Computed values

Fd-3m YPt2(111) on Fm-3m PtSn2(111); r²SCAN+rVV10; work of separation 2.24 J m⁻²; minimum distance across the interface d_min 2.60 angstrom; CPD -0.58 eV
tin(100) on a Ca-terminated calcium zirconate (010) (orthorhombic perovskite structure) substrate; r²SCAN+rVV10 (remark: this method failed a lab check: a work of adhesion's change between two substrates); work of separation 0.67 J m⁻²; work of adhesion (capped at twice the metal surface energy) 0.67 J m⁻²; equilibrium contact angle 83 degrees